DFT results

Crystal	Space group	Theory	Remark	Bandgap calculated with spin–orbit coupling (SOC) [eV]
Hf9Re4Fe	P63/mmc	r2SCAN meta-GGA	-	0.00
orthorhombic TaCuZnGa	Pmmm, no. 47	r2SCAN meta-GGA	-	0.00
trigonal ordered KHgSb0.5As0.5	P3m1, no. 156	HSE06 hybrid DFT	-	0.00
TiTa5W4	P4/mmm	r2SCAN meta-GGA	-	0.00
rhombohedral ordered SiTe0.875Se0.125	R3m, no. 160	HSE06 hybrid DFT	-	0.00
monoclinic Rh5Pt7	C2/m, no. 12	r2SCAN meta-GGA	-	0.00
InSnSe3	P-1	r2SCAN+rVV10	-	0.00
monoclinic PdPtTe4	P2/m, no. 10	HSE06 hybrid DFT	-	0.00
Zr5Sb	C2/m	r2SCAN meta-GGA	-	0.00
orthorhombic InGa2Sn4	Cmmm, no. 65	r2SCAN meta-GGA	-	0.00
La2Ag2Au	Amm2	r2SCAN meta-GGA	-	0.00
tetragonal TiTaCu	P4/nmm, no. 129	r2SCAN meta-GGA	-	0.00
rhombohedral Sr2Rh3Sn	R-3m, no. 166	r2SCAN meta-GGA	-	0.00
rhombohedral Rb4PmAc3O8	R-3m, no. 166	HSE06 hybrid DFT	4f levels left out	4.01
PbYb2S4	Pnma	r2SCAN+rVV10	-	0.00
tetragonal Y4ScSb5	I4/m, no. 87	HSE06 hybrid DFT	-	0.00